DFT results

YLuSb (P4/nmm) / PET-OMAD-S (machine-learned potential) / unit-cell volume (6 atoms) 157.3 Å³
Ir$_{2}$Si$_{3}$ (Pnma) / DFT-r2SCAN / unit-cell volume (20 atoms) 289.4 Å³
FeB2 (P63/mmc) / DFT-PBEsol / unit-cell volume 45.10 Å³ / number of formula units Z 2
In$_{3}$GaPSb$_{3}$ (R3m) / MS0 / unit-cell volume (hexagonal axes) 745.6 Å³ / number of formula units Z 3